Calculated properties

| crystal | symmetry | theory | cell volume V (Z = 1) [Å³] | volume per atom [Å³] |
|---|---|---|---|---|
| As2 Mg1 Mn3 | P-4m2, no. 115 | DFT (r2SCAN) | 101.2 | 16.87 |